First-principles data

Within DFT-r2SCAN, amorphous W70B30 (remark: a learned potential made the glass) is found to have a states at Fermi level of 0.44 per eV per atom and a bare Sommerfeld coefficient of 1.2 ×10⁻⁴ k_B/K per atom. amorphous Zr₆₇Cu₂₈Al₅ was studied in DFT-r2SCAN (remark: a learned potential made the glass), where its states at Fermi level equals 0.93 per eV per atom and its bare Sommerfeld coefficient equals 2.6 ×10⁻⁴ k_B/K per atom. Within DFT-r2SCAN, amorphous Zr₄₀Cu₃₅Al₁₅Ni₁₀ (remark: a learned potential made the glass) is found to have a states at Fermi level of 0.69 per eV per atom and a bare Sommerfeld coefficient of 1.9 ×10⁻⁴ k_B/K per atom. Within r2SCAN+U, EuCrAmZrO6 (F-43m) is found to have a states at Fermi level of 0.80 per eV per atom, an unenhanced Sommerfeld coefficient of 18.8 mJ/(mol K²), a density of 8.31 g/cm³, a formation energy with spin-orbit coupling of -3.186 eV/atom and a states at Fermi level with spin-orbit coupling of 0.99 per eV per atom. Within DFT-r2SCAN, amorphous W₅₃Y₄₇ (remark: a learned potential made the glass; the alloy has partly unmixed) is found to have a states at Fermi level of 0.94 per eV per atom and a bare Sommerfeld coefficient of 2.6 ×10⁻⁴ k_B/K per atom. amorphous W63Mo37 was studied in DFT-r2SCAN (remark: a learned potential made the glass; some cells are partly ordered), where its states at Fermi level equals 0.74 per eV per atom and its bare Sommerfeld coefficient equals 2.0 ×10⁻⁴ k_B/K per atom. amorphous W₇₄Pt₈P₁₈ was studied in DFT-r2SCAN (remark: a learned potential made the glass), where its states at Fermi level equals 0.57 per eV per atom and its bare Sommerfeld coefficient equals 1.6 ×10⁻⁴ k_B/K per atom. amorphous Ni56B23Mo21 was studied in DFT-r2SCAN (remark: a learned potential made the glass), where its states at Fermi level equals 0.70 per eV per atom and its bare Sommerfeld coefficient equals 2.0 ×10⁻⁴ k_B/K per atom. amorphous Ti₅₃Zr₄₇ was studied in DFT-r2SCAN (remark: a learned potential made the glass; some cells are partly ordered), where its states at Fermi level equals 1.2 per eV per atom and its bare Sommerfeld coefficient equals 3.5 ×10⁻⁴ k_B/K per atom. Cu₂Co₃MnO₈ (P4₃32) was studied in r2SCAN+U, where its states at Fermi level equals 0.25 per eV per atom, its unenhanced Sommerfeld coefficient equals 8.3 mJ/(mol K²) and its density equals 6.09 g/cm³. amorphous Ta₇₇N₂₃ was studied in DFT-r2SCAN (remark: a learned potential made the glass; some cells are partly ordered), where its states at Fermi level equals 0.54 per eV per atom and its bare Sommerfeld coefficient equals 1.6 ×10⁻⁴ k_B/K per atom. Within DFT-r2SCAN, amorphous Cu₆₆Si₃₄ (remark: a learned potential made the glass; some cells are partly ordered) is found to have a states at Fermi level of 0.27 per eV per atom and a bare Sommerfeld coefficient of 0.76 ×10⁻⁴ k_B/K per atom. YbFe₂O₄ (C2/m) was studied in r2SCAN+U, where its states at Fermi level equals 0.68 per eV per atom, its unenhanced Sommerfeld coefficient equals 11.20 mJ/(mol K²) and its density equals 6.68 g/cm³. amorphous W₅₆Zr₅N₃₉ was studied in DFT-r2SCAN (remark: a learned potential made the glass), where its states at Fermi level equals 0.38 per eV per atom and its bare Sommerfeld coefficient equals 1.09 ×10⁻⁴ k_B/K per atom. amorphous Zr₆₃Al₂₂Cu₁₅ was studied in DFT-r2SCAN (remark: a learned potential made the glass), where its states at Fermi level equals 0.86 per eV per atom and its bare Sommerfeld coefficient equals 2.4 ×10⁻⁴ k_B/K per atom. amorphous W₅₅Ir₄₀Au₅ was studied in DFT-r2SCAN (remark: a learned potential made the glass), where its states at Fermi level equals 0.64 per eV per atom and its bare Sommerfeld coefficient equals 1.8 ×10⁻⁴ k_B/K per atom.